| compound | symmetry | method | resistivity × MFP, worst axis [×10⁻¹⁶ Ω m²] |
|---|---|---|---|
| Sc3Ag4Si4 | Immm | r2SCAN | 66.4 |